Calculated properties

crystal	space group	system	method	remark	result
trigonal GaAlNP	P3m1	at 3 GPa	PBEsol	-	lowest q = 0 optical phonon frequency ν_opt (minus sign if imaginary) 106.5 1/cm
monoclinic trisodium orthoborate	P2_1/c	-	r2SCAN	-	isochoric specific heat capacity (298 K) 1.01 J/g·K
hexagonal TiAl5	P6_322	-	r2SCAN	-	resistivity–mean free path product along the worst axis 18.7 ×10⁻¹⁶ Ω m²; transport spin polarization -23 %
MgCuP	F-43m	-	the RPA on a second structure type (on r2SCAN's orbitals)	-	ΔE_RPA (ZrBeSi-type phase − this phase) -53 meV per atom
orthorhombic RaPb(SO4)2	Pmc2_1	-	r2SCAN	-	energy offset between the first and second valence bands 0.00 eV
tetragonal Ru2Cu3	I4/mmm	-	HSE06	-	lowest q = 0 optical phonon frequency ν_opt (minus sign if imaginary) 84.71 1/cm
tetragonal VCo8	I4/mmm	neutral H_i, supercell of 27 atoms, under vanadium-rich conditions	PBEsol	doubtful	formation energy -0.04 eV
La2Si2O7	C2/m	-	r2SCAN	without LO-TO splitting	highest optical phonon frequency at Γ 1022 1/cm